Simulation summary

Compound  Symmetry  System  Functional  Remark  Result
CuIrGeS4  Imma  neutral Ir-on-Ge antisite, 28-atom cell, from the pure elements  r2SCAN meta-GGA  -  formation energy 0.1 eV
Be1 Cd2 S4 Zn1  No. 160  -  DFT (PBEsol)  -  mean electron effective mass 0.18 m_e
Fe2 Se3  No. 44  -  r2SCAN meta-GGA  -  spin polarisation of a current along its best direction 0.00 %; largest altermagnetic splitting 0.00 eV; mean altermagnetic splitting 0.000 eV; lead of the best altermagnetic order over the best other -4.8 meV per magnetic atom
Mn6GaSn  P4/mmm  -  r2SCAN meta-GGA  not the ground state  net magnetic moment 2.7 μB/atom
Au3 Ge4 Ir1 La2  No. 99  -  r2SCAN meta-GGA  -  electrons per atom (filled shells, Au 5d) 9.5; band centre from the Fermi level (filled shells, Au 5d) -5.16 eV; electrons per atom (filled shells, Ge 4s) 1.5; band centre from the Fermi level (filled shells, Ge 4s) -8.89 eV; electrons per atom (filled shells, Ge 4p) 2.9; band centre from the Fermi level (filled shells, Ge 4p) -3.45 eV
Ba6 Nb5 S17  No. 1  niobium 3d core state, reference: niobium, in space group 229  r2SCAN meta-GGA  -  binding energy from the valence band top 204.48 eV; initial state part of the shift 2.28 eV
Ag1 Au2 Mg8  No. 71  -  r2SCAN meta-GGA  -  permittivity at 633 nm (ε1) -11; permittivity at 633 nm (ε2) 22
C1 La2 N2 O4 Si1  No. 14  -  DD-r2SCANH with spin-orbit coupling  -  calculated band gap 6.6 eV
AgMn2InSe4  I-42m  -  r2SCAN+rVV10 and HSE06  -  highest polar longitudinal frequency 251 cm-1
Mn2AuGe  P4/mmm  -  PET-OMat-S (machine-learned potential)  without LO-TO splitting  highest zone-center phonon frequency 220 cm-1
Ge1 Hf1 Ir1 Li2 Rh1 Si1 Ti1  No. 160  temperature: 300  r2SCAN meta-GGA  -  lattice thermal conductivity in its best direction at 300 K by the Boltzmann equation in r2SCAN 11.07 W/(m K); mean lattice thermal conductivity with one isotope of each element at 300 K by the Boltzmann equation in r2SCAN 10.06 W/(m K); share of the heat-carrying phonons' scattering that is by four-phonon collisions at 300 K by the Boltzmann equation in r2SCAN 3.7 %; free path beyond which half of the heat is carried at 300 K by the Boltzmann equation in r2SCAN 45.7 nm; lattice thermal conductivity along a at 300 K by the Boltzmann equation in r2SCAN 11.07 W/(m K); lattice thermal conductivity along b at 300 K by the Boltzmann equation in r2SCAN 11.07 W/(m K)
In1 Mg1 Pd1 Sc1  No. 216  -  r2SCAN meta-GGA  -  formation energy -0.6 eV/atom
MnBiO4  Cmmm  Cd substituting for Mn, 1 in 4  r2SCAN meta-GGA  doubtful  substitution energy 2.9 eV
In1 La2 Pt4 Sn3  No. 115  -  r2SCAN meta-GGA  -  reflectance at 589 nm 48.71 %; refractive index at 589 nm 2.618; extinction coefficient at 589 nm 2.707; refractive index at 193 nm 1.551; extinction coefficient at 193 nm 1.933
Co1 Fe1 Ni2(10-10)  No. 164  slab thickness = 6.4 Å  r2SCAN meta-GGA  doubtful: it includes the strain energy of another functional's geometry  surface energy 2.2 J/m2
Ba1 Mn4 Se8  No. 166  -  r2SCAN+rVV10  -  states at the Fermi level 0.63 per eV per atom